Simulation summary

## FeSi2 (iron disilicide) (No. 139)
TM results
remark: another spin order may be lower
total spin moment: 0.70 μB/formula unit

## Cs2GaO6Re (No. 2)
r²SCAN results
magnetic moment per formula unit: 0.00 μB

## ScHfSn (P4/nmm)
GGA-PBEsol results
net magnetic moment: 0.00 μB/formula unit

## CeCoSb2 (No. 129)
r²SCAN results
remark: doubtful
total spin moment: 0.59 μB/formula unit

## Li2O12PbW3 (No. 13)
r²SCAN+U results
net magnetic moment: 0.00 μB/formula unit

## O8Si3Ti (No. 154)
HSE06 results
total spin moment: 0.00 μB per formula unit

## ClNO2Rb2 (No. 26)
HSE06+D3 results
magnetic moment: 0.00 μB per formula unit

## Na2Ca3Br6Cl2 (R-3m)
r²SCAN+rVV10 results
total spin moment: 0.00 μB per formula unit

## As3Cs5O10 (No. 15)
r²SCAN+rVV10 results
total magnetic moment: 0.00 μB/formula unit

## FeNi3 (I4/mmm)
r²SCAN results
magnetic moment: 5.09 μB per formula unit

## FeHNaO5P (No. 2)
r²SCAN+U results
total spin moment: 0.00 μB/formula unit

## half-Heusler BiNdPd
r²SCAN results
remark: 4f moments left out
magnetic moment: 0.00 μB/formula unit

## Be2MgSe3 (No. 9)
r²SCAN+rVV10 results
total magnetic moment: 0.00 μB per formula unit

## NO4PSr3 (No. 9)
r²SCAN results
total moment μ_tot: 0.00 μB per formula unit

## MnNi8Pt2 (No. 12)
r²SCAN results
remark: another spin order may be lower
net magnetic moment: 10.27 μB/formula unit

## InIrNa2S4 (No. 10)
r²SCAN results
magnetic moment: 0.00 μB/formula unit

## Mn3FeB4 (Pm)
GGA-PBE results
magnetic moment: 7.14 μB per formula unit

## RbY5Te14 (P21/m)
r²SCAN+rVV10 results
net magnetic moment: 0.00 μB per formula unit

## HfNbTi (No. 12)
r²SCAN results
total magnetic moment per formula unit: 0.00 μB

## FeIrBr6 (P-31c)
r²SCAN+U+rVV10 results
magnetic moment per formula unit: 0.00 μB

## Co3PtSc2 (No. 166)
PBEsol+SOC results
net magnetic moment per f.u.: 2.94 μB

## CoNSr (No. 63)
r²SCAN results
magnetic moment: 0.00 μB per formula unit

## CoC4N2H8O4 (No. 12)
HISS results
remark: another spin order may be lower
net moment: 3.00 μB/formula unit

## Ba4Co2Gd2O11 (No. 5)
r²SCAN results
magnetic moment: 4.00 μB/formula unit